Simulation summary

## Ag2HgRhF8 (space group P2/m)
r²SCAN results
Curie temperature: 64 K
magnetic transition temperature (MFA): 89 K
Weiss temperature: 89 K
spin-wave bandwidth: 74 meV